{"compound": "rhombohedral HfH2Te", "space_group": "R3m", "method": "r2SCAN", "formation enthalpy [eV atom⁻¹]": -0.59}
{"compound": "rhombohedral RbNa2Au3As2", "space_group": "R-3m", "method": "r2SCAN+rVV10", "√⟨u²⟩ per Cartesian component for Rb at 298 K [Å]": 0.138, "√⟨u²⟩ per Cartesian component for Na at 298 K [Å]": 0.174, "√⟨u²⟩ per Cartesian component for Au at 298 K [Å]": 0.132, "√⟨u²⟩ per Cartesian component for As at 298 K [Å]": 0.120}
{"compound": "Nb2Ga3Al3", "space_group": "P-4m2", "method": "r2SCAN", "ε2^inter(0.5 eV)": 10, "ε2^inter(0.75 eV)": 10, "ε2^inter(1 eV)": 11, "ε2^inter(1.25 eV)": 12, "ε2^inter(1.5 eV)": 21, "ε2^inter(2 eV)": 23}
{"compound": "tetragonal TiTaRh6", "space_group": "P4/mmm", "method": "r2SCAN", "stiffness coefficient c11 [GPa]": 504, "stiffness coefficient c12 [GPa]": 112, "stiffness coefficient c13 [GPa]": 195, "stiffness coefficient c33 [GPa]": 418, "stiffness coefficient c44 [GPa]": 194, "stiffness coefficient c66 [GPa]": 110}
{"compound": "CsZnP", "space_group": "P-6m2", "system": "-0.8% uniaxial strain along [1-100]", "method": "r2SCAN", "remark": "doubtful", "electron effective mass m* [m₀]": 0.59}
{"compound": "hexagonal LuRe2", "space_group": "P63/mmc", "method": "r2SCAN", "ε2^inter(3 eV)": 16, "ε2^inter(5 eV)": 10}
{"compound": "CaBi2/SiGe(001)", "method": "r2SCAN with HSE06 band edges", "remark": "this method failed its lab check", "n-type SBH [eV]": 0.16, "p-type SBH [eV]": 0.87}
{"compound": "Bi2S6O21", "space_group": "P-1", "method": "r2SCAN", "number of electrons in occupied 2p states per O atom": 4.8, "centroid of the occupied O 2p PDOS (E_VBM = 0) [eV]": -2.97}
{"compound": "Pr(SO4)Cl", "space_group": "P21/c", "method": "r2SCAN", "mass-specific isochoric heat capacity at 298 K [J/(g K)]": 0.452}
{"compound": "monoclinic C4H9CdCl3N2O", "space_group": "P21/c", "method": "r2SCAN+rVV10", "energy above the convex hull [meV per atom]": 119, "cohesive energy of the solid [eV atom⁻¹]": 4.05, "density [g/cm³]": 2.23}
{"compound": "monoclinic LiTlHPO3", "space_group": "C2", "system": "substitutional nitrogen on the oxygen site, 4c position, (x, y, z) = (0.15, 0.56, 0.59)", "method": "HSE06", "(0/+) donor level above the valence band [eV]": 1.43, "(0/+) donor level below the conduction band [eV]": 3.71, "(−/0) acceptor level above the valence band [eV]": 1.91, "(−/0) acceptor level below the conduction band [eV]": 3.23}
{"compound": "chromatite (CaCrO4)", "system": "chromium-site vacancy, at the chemical potential limit most favorable to the defect", "method": "r2SCAN with HSE06 band edges", "defect formation energy E^f for a mid-gap Fermi level [eV]": 4.61}
{"compound": "rhombohedral Fe3C", "space_group": "R-3c", "system": "substitutional nitrogen on the carbon site, substitution level 1/8", "method": "WC", "DOS within ~0.4 eV of EF [states/eV per atom]": 0.940, "spin polarization near the Fermi level [%]": -30.78, "net spin magnetisation per cell [μ_B]": 40.44, "largest single-site spin moment (m_max) [μ_B]": 1.739}
{"compound": "tetragonal Y5Ir2Ag", "space_group": "I4/mcm", "method": "r2SCAN", "theoretical electronic band gap [eV]": 0.00}
{"compound": "rhombohedral TlLaTeSe", "space_group": "R3m", "method": "r2SCAN+rVV10", "average volume per atom [Å^3/atom]": 34.4}
{"compound": "trigonal MgScInCl6", "space_group": "P-31c", "method": "r2SCAN+rVV10 shifted to the HSE06 gap", "threshold energy for direct absorption of 1 per micrometer [eV]": 3.84, "theoretical offset of the absorption onset above the band gap [eV]": 0.24, "threshold energy for direct absorption of 10 per micrometer [eV]": 3.95, "direct absorption coefficient at 589 nm [per μm]": 0.00, "ideal solar cell efficiency η (thickness L = 0.5 μm, direct absorption) [%]": 0.2}
{"compound": "KCmNb6Cl18", "space_group": "R3", "method": "r2SCAN+rVV10", "principal component of the electric field gradient at the potassium site [×10²¹ V/m²]": 0.28, "η of the EFG at K": 0.00, "absolute value of the nuclear quadrupole coupling constant of potassium [MHz]": 0.413, "highest K NQR frequency [MHz]": 0.206}
{"compound": "rhombohedral Ni2GeTe5", "space_group": "R-3m", "method": "r2SCAN+rVV10", "average volume per atom [Å^3/atom]": 24.1}
{"compound": "triclinic MgAl2Te2Se2", "space_group": "P1", "method": "r2SCAN+rVV10", "energy above the convex hull [meV per atom]": 15, "cohesive energy of the solid [eV atom⁻¹]": 3.72, "density [g/cm³]": 4.07, "DFT+SOC formation energy [eV atom⁻¹]": -0.899}
{"compound": "monoclinic SrLa7Cu4Sn4O24", "space_group": "Pm", "method": "r2SCAN", "highest spin moment in any atom-centred sphere [μ_B]": 0.58, "average spin splitting within 1 eV below the valence band maximum [eV]": 0.008, "avg. spin splitting (CBM to CBM + 1 eV) [eV]": 0.008, "largest transport spin polarization [%]": 6, "min E(other magnetic orders) − min E(altermagnetic orders) [meV per magnetic atom]": 0.6}
{"compound": "rhombohedral KLi4NBr2", "space_group": "R-3m", "method": "r2SCAN", "average volume per atom [Å^3/atom]": 18.2}
{"compound": "hexagonal LiTl3Mo2O8", "space_group": "P63mc", "method": "r2SCAN", "phonon cutoff frequency [cm^-1]": 979, "mean vibrational frequency [cm^-1]": 306, "Debye temperature from the mean phonon frequency [K]": 588, "largest phonon band gap [cm^-1]": 257, "zero-point energy (ZPE) [meV per atom]": 57.0, "mass-specific isochoric heat capacity at 298 K [J/(g K)]": 0.295}
{"compound": "cubic Y2PtAg", "space_group": "Fm-3m", "method": "r2SCAN", "orbital-resolved DOS at EF for Y 4d (eV⁻¹ per Y atom)": 0.70, "orbital-resolved DOS at EF for Pt 5d (eV⁻¹ per Pt atom)": 0.23, "orbital-resolved DOS at EF for Ag 4d (eV⁻¹ per Ag atom)": 0.067}
{"compound": "La2YTe4", "space_group": "Imma", "method": "r2SCAN+rVV10", "CIELAB lightness L*": 61, "a*": -4, "b* coordinate in CIELAB colour space": 1, "chroma (C*ab)": 4}
{"compound": "CrTa2Te2Se4", "space_group": "Pc", "method": "r2SCAN+rVV10", "stiffness coefficient c44 [GPa]": 39.8, "stiffness coefficient c55 [GPa]": 10.2, "stiffness coefficient c66 [GPa]": 9.7, "stiffness coefficient c15 [GPa]": 1.6, "stiffness coefficient c25 [GPa]": -3.1, "stiffness coefficient c35 [GPa]": -11.0}
{"compound": "ScInTeSe", "space_group": "R3m", "method": "r2SCAN+rVV10", "number of electrons in occupied 5p states per Te atom": 4.6, "centroid of the occupied Te 5p PDOS (E_VBM = 0) [eV]": -3.19, "number of electrons in occupied 4p states per Se atom": 4.7, "centroid of the occupied Se 4p PDOS (E_VBM = 0) [eV]": -3.70}
{"compound": "MoIr3/H-terminated diamond(111)", "method": "r2SCAN", "interface energy per unit area [J m⁻²]": 2.30}
{"compound": "ZrSnTe4", "space_group": "Cmc21", "method": "r2SCAN+rVV10", "bulk-to-shear modulus ratio": 1.52, "speed of longitudinal sound waves [km s⁻¹]": 2.78, "shear wave velocity [km s⁻¹]": 1.65, "average speed of sound [km s⁻¹]": 1.82, "ΘD [K]": 171, "minimum lattice thermal conductivity κ_min [W/(m K)]": 0.34}
{"compound": "monoclinic Cs2Al2P2S", "space_group": "C2/m", "system": "ε_biax = +1% in the (001) plane", "method": "PBEsol+D3(BJ)", "energy relative to the unstrained structure [meV per atom]": 1.328, "⟨σ∥⟩ (tension positive) [GPa]": 0.832}
{"compound": "Er2O2Se(0001) [P-3m1] on top of CaF2(111) [Fm-3m]", "method": "r2SCAN+rVV10", "interface separation energy [J m⁻²]": 1.80, "shortest film–substrate distance [Å]": 2.23, "interface dipole potential step ΔV [eV]": 0.19}
{"compound": "hexagonal Y3Mg3PdGe2", "space_group": "P-62m", "method": "r2SCAN", "a-axis plasma energy [eV]": 1.6, "c-axis plasma frequency [eV]": 3.4}
{"compound": "TmOBr", "space_group": "P4/nmm", "method": "HSE06", "remark": "4f levels left out", "theoretical electronic band gap [eV]": 5.65}